Compound  Symmetry  System  Method  Result
PdCsO6Br  No. 149  +2.25% biaxial strain in the (11-20) plane  DFT-PBEsol  energy relative to the unstrained cell 4.657 meV/atom; mean in-plane stress, positive in tension 2.082 GPa
C12H14N2O3  No. 2  -  r²SCAN+rVV10  mean Bader charge (C) 0.21 e; mean Bader charge (H) 0.05 e; mean Bader charge (O) -0.74 e; mean Bader charge (N) -0.46 e
CoPt2  I4/mmm  -  DFT-r2SCAN  colour CIELAB (L*) 86; colour CIELAB (a*) 1; colour CIELAB (b*) 4; colour CIELAB (C*) 4
In2ZnTeS3  No. 10  at 600 K  r²SCAN+rVV10  median speed (heat carriers along the best direction) 1.6 km/s; median lifetime (heat carriers along the best direction) 13 ps